Computed values

1. Ti2ReN4 [P4/nmm, tetragonal]: PBEsol unit cell volume (Z = 2) 142.7 Å³
2. Ag2ZnGeTe4 [I-42m, tetragonal]: r2SCAN volume of the conventional unit cell 489.9 Å³, number of atoms in the cell 16
3. ordered MoTe1.5S0.5 [Cm, monoclinic]: r2SCAN+rVV10 unit cell volume (24 atoms) 574.7 Å³, volume per atom 23.94 Å³
4. CaSn2O3 [Pnma, orthorhombic]: r2SCAN unit cell volume 422.4 Å³, number of atoms in the cell 24
5. Al3GaPSb3 [Pm]: PBEsol unit cell volume 430.3 Å³, number of formula units Z 2
6. NbVCu2Si4 [P4mm, tetragonal]: r2SCAN unit cell volume (Z = 1) 106.0 Å³, volume per atom 13.25 Å³
7. TaWCrN3 [P-6, hexagonal]: MACE-MPA-0 (machine-learned potential) cell volume V (6 atoms) 61.14 Å³
8. AcTlSe2 [R-3m, rhombohedral]: HSE06 cell volume (hexagonal axes, 12 atoms) 416.0 Å³, volume per atom 34.67 Å³
9. Zn2SbTaAs4 [Pmm2, orthorhombic]: PBEsol unit cell volume (8 atoms) 197.9 Å³, volume per atom 24.74 Å³
10. CoNi3Si4 [Pmc21, orthorhombic]: PBEsol cell volume (Z = 2) 188.3 Å³, volume per atom 11.77 Å³
11. IrPtRh2 [P2/m, monoclinic]: r2SCAN cell volume V (Z = 1) 56.89 Å³
12. Mn7Al2O6 [C2/m, monoclinic]: r2SCAN volume of the conventional unit cell 367.1 Å³, number of formula units Z 2
13. Cs2K2ZrSe4 [C222]: GAM volume of the conventional unit cell 924.3 Å³, number of atoms in the cell 18
14. Sr2IrNi2 [Immm, orthorhombic]: PET-OMat-S (machine-learned potential) cell volume (10 atoms) 211.4 Å³
15. ZrTiSe4 [P-4m2, tetragonal]: SevenNet-l3i5 (machine-learned potential) unit cell volume 140.0 Å³, number of formula units Z 1
16. Ba2CeAg2Se5 [C2/m]: r2SCAN+rVV10 unit-cell volume 561.6 Å³, number of formula units Z 2
17. NaPd2Si2 [I4/mmm, tetragonal]: r2SCAN unit cell volume (Z = 2) 169.4 Å³
18. ZnCdSSe [Pmc21, orthorhombic]: r2SCAN+D3(BJ)+SOC conventional cell volume 188.5 Å³, number of formula units Z 2
19. Te2Se [P63mc, hexagonal]: rev-vdW-DF2 cell volume V (Z = 2) 179.8 Å³, volume per atom 29.97 Å³
20. Hf9GeSi4 [I4/mcm]: r2SCAN conventional cell volume (56 atoms) 1042 Å³
21. MnPt3Cu [Cmcm, orthorhombic]: SevenNet-l3i5 (machine-learned potential) (remark: not the ground state) unit cell volume 282.0 Å³, number of atoms in the cell 20, volume per atom 14.10 Å³
22. PtAu2Zn [P4/mmm, tetragonal]: PBEsol unit cell volume 62.24 Å³, number of formula units Z 1
23. Cs5GdS4 [P-421c, tetragonal]: PBE unit cell volume 1014 Å³, number of formula units Z 2, volume per atom 50.71 Å³
24. SnSe7 [P-3m1, trigonal]: r2SCAN+rVV10 cell volume (24 atoms) 595.9 Å³
25. BaMn6O12 [C2/m]: r2SCAN unit-cell volume 833.7 Å³, number of atoms in the cell 76
26. CsRbHg2Bi2 [P4mm, tetragonal]: MACE-MPA-0 (machine-learned potential) unit cell volume 244.9 Å³, number of formula units Z 1
27. Au3Sn [Pmmn, orthorhombic]: HSE06 unit cell volume (Z = 2) 152.6 Å³
28. Sc3PbC [Pm-3m, cubic]: PBEsol volume of the unit cell 91.71 Å³, number of atoms in the cell 5
29. MoPt [Pmma, orthorhombic]: MEAM (force field) conventional cell volume (Z = 2) 59.22 Å³
30. Ca2NBr (calcium nitride bromide) [R-3m, rhombohedral]: PBE conventional cell volume (hexagonal axes) 249.0 Å³, number of atoms in the cell 12, volume per atom 20.75 Å³
31. BeAg2IBr3 [Cm]: r2SCAN volume of the conventional unit cell (Z = 2) 434.8 Å³
32. HfTaPd2Si4 [Pm, monoclinic]: PET-OMat-S (machine-learned potential) unit cell volume 127.2 Å³, number of formula units Z 1, volume per atom 15.90 Å³